First-principles data

With r2SCAN meta-GGA, we obtain for Ca3Zn2In4 (C2/m) an average Bader charge of Ca of 1.36 e, an average Bader charge of Zn of -0.52 e and an average Bader charge of In of -0.75 e.